crystal & space group & method & result \\
\hline
hexagonal Cu2InSb & P-6m2 & AM05 & unit cell volume (Z = 1) 74.49 Å³ \\
monoclinic Au2In2O3S3 & C2 & GGA-PBEsol & unit cell volume (20 atoms) 350.6 Å³ \\
trigonal Ca2NCl & P-3m1 & LDA & unit cell volume (4 atoms) 71.61 Å³ \\
cubic AuNiNb6 & Pm-3 & GGA-PBEsol & unit cell volume (Z = 1) 133.2 Å³ \\